DFT results

At the LDA level, orthorhombic Cr<sub>4</sub>OS<sub>3</sub>Br<sub>4</sub> (space group Pmm2, #25) shows a unit cell volume (12 atoms) of 239.9 Å³. According to r²SCAN+rVV10, monoclinic CeS<sub>2</sub>I<sub>2</sub> (space group C2/m, #12) has a unit cell volume of 701.4 Å³ and a number of formula units Z of 4. At the r2SCAN level, Mg4Ag3Al (space group P4/mmm) shows a unit cell volume (Z = 1) of 145.9 Å³. At the PET-OMAD-S (machine-learned potential) level, hexagonal LiO (space group P-62m, #189) shows a unit cell volume of 97.12 Å³ and a number of atoms in the cell of 12. According to LDA, cubic Ca<sub>2</sub>PdPt (space group Fm-3m, #225) has a unit cell volume of 311.9 Å³ and a number of formula units Z of 4. According to PBEsol, Bi2O3 (space group P-421c) has a unit cell volume of 337.1 Å³, a number of atoms in the cell of 20 and a volume per atom of 16.86 Å³. According to r2SCAN, Ru2NiAl2 (space group I4mm) has a unit cell volume (Z = 2) of 127.9 Å³. According to r2SCAN, tetragonal ErPS<sub>4</sub> (space group I4<sub>1</sub>/amd, #141) has a unit cell volume (Z = 4) of 558.6 Å³. According to r2SCAN, orthorhombic MgIn<sub>5</sub> (space group Cmmm, #65) has a unit cell volume of 299.6 Å³ and a number of formula units Z of 2. At the MS0 level, cubic MgScIrGe (space group F-43m, #216) shows a unit cell volume (Z = 4) of 255.2 Å³ and a volume per atom of 15.95 Å³. According to AM05, trigonal LiCu<sub>4</sub>S<sub>4</sub> (space group P-3m1, #164) has a unit cell volume of 137.9 Å³ and a number of formula units Z of 1. At the r²SCAN+rVV10 level, orthorhombic BaAu<sub>2</sub>SnSe<sub>4</sub> (space group I222, #23) shows a unit cell volume of 460.5 Å³ and a number of atoms in the cell of 16.